First-principles data

Calculations on orthorhombic manganese gallium oxide in Imma, #74 with r²SCAN+U yield a conventional cell volume of 299.0 Å³ and a number of atoms in the cell of 28.
With GFN1-xTB (tight binding), we obtain for monoclinic ZnCdGa4O8 (zinc cadmium gallium oxide) in C2/m, #12 a unit cell volume of 321.7 Å³ and a number of formula units Z of 2.
With HSE06+D3, we obtain for In2GaTeSe2 in Cm a unit-cell volume of 741.3 Å³ and a number of atoms in the cell of 24.
Calculations on rhombohedral K2TaNbO6 (potassium tantalum niobium oxide) in R3m, #160 with DFT (PBEsol) yield a cell volume V (hexagonal axes) of 382.1 Å³, a number of formula units Z of 3 and a volume per atom of 12.74 Å³.